Q: What does r2SCAN+rVV10 give for an YOF(0001)/Bi₂O₂Se(112) stack, fit 2?
A: The work of separation is 0.387 J/m², the shortest distance across is 2.48 Å and the interface dipole is -0.0294 eV.

Task: estimate the r2SCAN+rVV10 result for P-3m1 PtS2(0001) on R-3m Bi2Se3(0001).
Answer: work of separation 0.253 J/m², shortest distance across 3.32 Å and interface dipole 0.0897 eV

Task: estimate the r2SCAN+rVV10 result for a Na₂Se(111)/RuS₂(100) stack.
Answer: work of separation 0.430 J/m², shortest distance across 2.64 Å and interface dipole -1.26 eV

Task: estimate the r2SCAN+rVV10 result for a BaS(100)/Rb₂PtS₂(001) stack.
Answer: work of separation 0.313 J/m², shortest distance across 3.23 Å and interface dipole 1.20 eV